MnPdAl2 (P4/mmm) was studied in r2SCAN, where its formation enthalpy equals -0.57 eV per atom.

C10H6Se2 (P-1) (+2% biaxial strain in the (001) plane) was studied in r2SCAN, where its computed Eg equals 2.58 eV.

Within r²SCAN+rVV10, Ag2Ta2Se5 (P21/c) (remark: the magnetic order is undecided) is found to have a largest site-resolved magnetic moment of 0.38 μB, a μ_0M_s of 0.09 T, an absolute DOS spin polarization at EF of 27 % and an E(lowest non-FM order) − E(FM) of 1 meV per magnetic atom.

Within r²SCAN+rVV10, Ac2GeTe (R-3m) is found to have an ε″ (interband, 3 eV) of 8.7 and an ε″ (interband, 5 eV) of 10.